DFT results

| compound | symmetry | method | result |
|---|---|---|---|
| Cu3Ca2Si5 | Ibam | r2SCAN meta-GGA | volume per atom 16 Å³ per atom |
| AgSr2F7 | P21 | r2SCAN meta-GGA | net spin moment 0.0 Bohr magnetons per atom |